First-principles data

crystal; space group; theory; L* (CIELAB colour); a* value; b* (CIELAB color); CIELAB chroma C*
KNa11 intermetallic; P6/mmm; r²SCAN; 98; 0.00; 1; 1